V2MoO8 [Cmm2] by r²SCAN+rVV10 -> non-polar reference's energy above the crystal 116 meV/atom